ZnAlAsSe (Pmn2_1, No. 31) (bands: hse06, direction: fastest, kelvin: 300, field: 100, length: 50, height: 0.28) was studied in ensemble Monte Carlo (on r²SCAN's valleys corrected by HSE06, with an input set by hand) (remark: with an input chosen by hand), where its electron drift mobility in the field direction from Monte Carlo simulation equals 1100 cm² V⁻¹ s⁻¹.